First-principles data

Task: estimate the PBEsol result for zircon-type ScPO4.
Answer: unit cell volume (24 atoms) 251.0 Å³ and volume per atom 10.46 Å³

Q: What does MACE-MPA-0 (a learned potential that was trained on PBE), at its own relaxed structure and not DFT's give for A15 Cr3Si?
A: The cell volume V is 91.12 Å³ and the number of formula units Z is 2.

Q: What does LDA give for Ag6Cr2O8BrCl (P4mm, tetragonal)?
A: The cell volume V is 267.6 Å³, the number of formula units Z is 1 and the volume per atom is 14.87 Å³.

Q: What does PET-OMat-S (machine-learned potential) give for Cu2CdSiTe4 (I-42m, tetragonal)?
A: The cell volume V (Z = 2) is 458.8 Å³.

Task: estimate the HSE06 result for Li2BeSe2 (P-4m2, tetragonal).
Answer: volume of the unit cell (Z = 1) 85.10 Å³ and volume per atom 17.02 Å³

Q: What does r²SCAN give for CaPdGe (Imm2)?
A: The unit cell volume (Z = 4) is 238.2 Å³.

Task: estimate the HSE12s+SOC result for BaAg2Pb2 (I4/mmm, tetragonal).
Answer: unit cell volume 292.6 Å³, number of atoms in the cell 10 and volume per atom 29.26 Å³

Task: estimate the vdW-DF-cx result for Nb.
Answer: cell volume V (2 atoms) 35.33 Å³ and volume per atom 17.66 Å³

Q: What does r2SCAN+rVV10 give for Ge2SnClF7 (Cm)?
A: The conventional cell volume (22 atoms) is 371.9 Å³.

Task: estimate the PBEsol result for Mg2Sb2O7 (C2/m, monoclinic).
Answer: cell volume 302.2 Å³ and number of formula units Z 2

Q: What does r²SCAN give for LaSF (Pnma, orthorhombic)?
A: The unit cell volume (12 atoms) is 272.6 Å³ and the volume per atom is 22.72 Å³.

Q: What does r²SCAN give for NiAs-type ScTe?
A: The unit-cell volume (4 atoms) is 102.8 Å³ and the volume per atom is 25.71 Å³.